Computed values

Compound  Space group  Functional  Remark  Magnetic moment [μB/formula unit]
alpha-TiNBr  Pmmn  optB86b-vdW  -  0.00
K3Nb3O6(BO3)2  P31m  r2SCANh  -  0.00
L10 iron platinum  P4/mmm  r2SCAN meta-GGA  -  3.55
Cs2O  Fm-3m  r2SCAN meta-GGA  -  0.00
AuCu3-type TmIn$_3$  -  PBEsol+SOC  other calculations of this phase find no net moment  1.06
W$_3$Cr$_2$Si$_3$  Cmcm  DFT (PBE)  -  0.00
GeFe2O4  Fd-3m  DFT (PBEsol)  other calculations of this phase find no net moment  8.00
V$_3$Pt$_4$  Amm2  r2SCAN meta-GGA  the magnetic order is undecided  1.23
V$_2$GaSn  Cmmm  r2SCAN meta-GGA  -  0.00
Ta$_6$Ni$_{16}$Ge$_3$Si$_4$  I4/mmm  r2SCAN meta-GGA  -  0.00
Pb2RuSnO6  #123  r2SCAN meta-GGA  another spin order may be lower  2.04
AlAmTaO$_5$  C2/c  r2SCAN meta-GGA  -  0.00